DFT results

According to r²SCAN+rVV10, La₃YSb₄Te₄ (Pm, No. 6) has a conventional cell volume (Z = 1) of 365.5 Å³.
According to DFT (r2SCAN), Ti₃Pd₁₂Hg (P4/mmm, No. 123) has a conventional cell volume of 242.1 Å³ and a number of atoms in the cell of 16.
At the DFT (r2SCAN) level, Ag₂Ga₂SeS₃ (C2, No. 5) shows a conventional cell volume (16 atoms) of 356.6 Å³.
At the PET-OMAD-S (machine-learned potential) level, V₂C (I4/mcm, No. 140) shows a conventional cell volume of 115.5 Å³, a number of atoms in the cell of 12 and a volume per atom of 9.626 Å³.